Computed values

Calculations on a Ge vacancy in antifluorite Ca2Ge (in the growth limit that most favours this defect) with r2SCAN with HSE06 band edges (remark: further charges may be stable) yield an E_form (EF at midgap) of 0.33 eV.
With r2SCAN with HSE06 band edges, we obtain for a Ba vacancy in Ba2SrSeO6 (Fm-3m) (in the growth limit that most favours this defect) an E_form (EF at midgap) of 1.51 eV.
Calculations on a N-for-O substitution in double perovskite La2ZnPtO6 (lattice site 4e (0.26, 0.7, 0.05), growth environment where the defect forms most readily) with r2SCAN with HSE06 band edges yield an E_form (EF at midgap) of 3.88 eV.
Calculations on Mg on Cd's site in MgCd2S3 (Imm2) (in the growth that favours it most) with r2SCAN with HSE06 band edges yield an E_form (EF at midgap) of 0.03 eV.
With r2SCAN+rVV10 with HSE06 band edges, we obtain for a Nd-for-Ca substitution in SrCa2P2 (P-3m1) (in the growth limit that most favours this defect) (remark: further charges may be stable) an E_form (EF at midgap) of 0.03 eV.
With r2SCAN+rVV10 with HSE06 band edges, we obtain for a Si-for-Ga substitution in MgGa2Se2S2 (R-3m) (in the growth limit that most favours this defect) (remark: further charges may be stable) an E_form (EF at midgap) of 0.53 eV.
With r2SCAN+rVV10 with HSE06 band edges, we obtain for Li on the Ca site in LiCaYBr6 (P-31c) (in the growth limit that most favours this defect) (remark: further charges may be stable) an E_form (EF at midgap) of 0.15 eV.
Calculations on a S vacancy in GaS (P-6m2) (2g site at (0, 0, 0.35), under growth conditions most favorable to the defect) with r2SCAN+rVV10 with HSE06 band edges yield an E_form (EF at midgap) of 1.59 eV.
Calculations on a Ba vacancy in Ba2AgSi3 (Fddd) (16g site at (0.12, 0.12, 0.0), under growth conditions most favorable to the defect) with r2SCAN with HSE06 band edges yield an E_form (EF at midgap) of 1.77 eV.
With r2SCAN+rVV10 with HSE06 band edges, we obtain for Se on the P site in AgIn3P2Se2 (P-4m2) (in the growth limit that most favours this defect) an E_form (EF at midgap) of 0.03 eV.
With r2SCAN with HSE06 band edges, we obtain for a Si-for-B substitution in YBO2Se (Cmc2_1) (in the growth limit that most favours this defect) an E_form (EF at midgap) of 2.52 eV.
With r2SCAN+rVV10 with HSE06 band edges, we obtain for a H interstitial defect in Ag3NbSe2S2 (Cmm2) (in the growth limit that most favours this defect) an E_form (EF at midgap) of 2.11 eV.
With r2SCAN with HSE06 band edges, we obtain for P on S's site in Sc2S3 (Fddd) (site 32h at 0.12 0.37 0.21, in the growth that favours it most) (remark: further charges may be stable) an E_form (EF at midgap) of 1.48 eV.
Calculations on a F-for-O substitution in Sr2RhTaO6 (I4/m) (8h site at (0.22, 0.29, 0), under the most favorable growth conditions for the defect) with r2SCAN with HSE06 band edges (remark: further charges may be stable) yield an E_form (EF at midgap) of 1.48 eV.
With r2SCAN with HSE06 band edges, we obtain for interstitial Se in sulvanite-type Cu3VSe4 (in the growth limit that most favours this defect) an E_form (EF at midgap) of 2.17 eV.
Calculations on Mg on In's site in InAlSb2 (P-4m2) (in the growth that favours it most) with r2SCAN+rVV10 with HSE06 band edges yield an E_form (EF at midgap) of 0.13 eV.
With r2SCAN+rVV10 with HSE06 band edges, we obtain for Cd vacancy in Cd3ZnSe4 (P-43m) (in the growth that favours it most) (remark: further charges may be stable) an E_form (EF at midgap) of 1.67 eV.
With r2SCAN+rVV10 with HSE06 band edges, we obtain for a S vacancy in Cs2Ni3S4 (P6_3/mmc) (lattice site 4e (0, 0, 0.15), growth environment where the defect forms most readily) an E_form (EF at midgap) of 1.15 eV.
Calculations on interstitial Si in KSi2P3 (C2/c) (in the growth limit that most favours this defect) with r2SCAN with HSE06 band edges yield an E_form (EF at midgap) of 2.46 eV.
Calculations on Na on Ga's site in beta-Ga2O3 (C2/m) (site 4i at 0.34 0 0.19, in the growth that favours it most) with r2SCAN with HSE06 band edges (remark: further charges may be stable) yield an E_form (EF at midgap) of 3.15 eV.
Calculations on N on O's site in Mg3WO6 (R-3) (site 18f at 0.02 0.19 0.89, in the growth that favours it most) with r2SCAN with HSE06 band edges (remark: further charges may be stable) yield an E_form (EF at midgap) of 2.43 eV.
Calculations on a S vacancy in ordered AgGaTe0.5S1.5 (C2) (4c site at fractional coordinates (0.25, 0.71, 0.7), growth optimized for forming this defect) with r2SCAN with HSE06 band edges (remark: further charges may be stable) yield an E_form (EF at midgap) of 1.45 eV.
Calculations on a Ta interstitial defect in beta-Si3N4 (in the growth limit that most favours this defect) with r2SCAN with HSE06 band edges yield an E_form (EF at midgap) of 6.76 eV.
With r2SCAN with HSE06 band edges, we obtain for As on P's site in BaP10 (Cmc21) (site 4a at 0 0.19 0.58, in the growth that favours it most) an E_form (EF at midgap) of -0.08 eV.